Simulation summary

* Ba₂CaCuNi₂F₁₄ (Cc, No. 9): r2SCAN+U magnetic moment per formula unit 1.0 μB
* Li₂PuGe₂ (I4/mmm, No. 139): r2SCAN meta-GGA total spin moment per formula unit 0.00 μB
* GeSiTe₃ (P1̄, No. 2): r2SCAN+rVV10 total spin moment 0.00 μB/formula unit
* W2Si3O12 (P321): r2SCAN meta-GGA total spin moment per formula unit 0.00 μB
* VPt2S4Te2 (C2/m): rev-vdW-DF2 (remark: another spin order may be lower) total spin moment 1.29 μB/formula unit
* PrYH6 (P4/mmm): DFT (PBE) (remark: another spin order may be lower) net magnetic moment per formula unit 2.11 μB
* Mn₂CoZnC (P4/mmm, No. 123): SCAN (remark: other calculations of this phase find no net moment) net magnetic moment 7.54 μB/formula unit
* BaPt2Ga3 (P6/mmm): r2SCAN meta-GGA magnetic moment 0.00 μB/formula unit
* CsRbMnHgF₆ (I4̄m2, No. 119): LDA+U (remark: another spin order may be lower) magnetic moment 3.0 μB/formula unit
* Y₁₃In₂ (P1̄, No. 2): r2SCAN meta-GGA net magnetic moment 0.00 μB/formula unit
* Sr₂C (P4₂/mnm, No. 136): r2SCAN+D3 total magnetic moment per formula unit 0.08 μB
* Fe₃Co₃AsP₂ (Pm, No. 6): DFT-LDA (remark: another spin order may be lower) total spin moment 6.24 μB/formula unit
* CrRh3O6 (Pc): r2SCAN+U total spin moment 0.00 μB per formula unit
* BeTe (beryllium telluride) (P6₃mc, No. 186): r2SCAN meta-GGA total spin moment per formula unit 0.00 μB
* Ti₃TaAl₂C₂ (P3m1, No. 156): r2SCAN meta-GGA net moment per formula unit 0.00 μB
* Ni₇P₄ (P6̄m2, No. 187): r2SCAN meta-GGA total spin moment 0.00 μB/formula unit
* Fe2Ni4N (Cmmm): r2SCAN meta-GGA magnetic moment 8.1 μB per formula unit
* Rh₄SbTe₇ (R3, No. 146): optB86b-vdW total magnetic moment 0.00 μB per formula unit
* SrNi₃Ge₂ (P6₃/mmc, No. 194): DFT-LDA net magnetic moment 0.00 μB per formula unit
* Heusler LuPd₂In (Fm3̄m, No. 225): r2SCAN meta-GGA net magnetic moment 0.00 μB/formula unit
* ScPt2Cd (Fm-3m): r2SCAN meta-GGA total magnetic moment 0.00 μB/formula unit
* Hf₃GaGe₃SiTe (I4̄m2, No. 119): r2SCAN+rVV10 net moment per formula unit 0.00 μB
* Ba₃TiS₅ (Pnma, No. 62): r2SCAN+rVV10 net magnetic moment 0.00 μB per formula unit
* AlHf₄N₃ (P6₃/mmc, No. 194): DFT (PBEsol) magnetic moment 0.00 μB/formula unit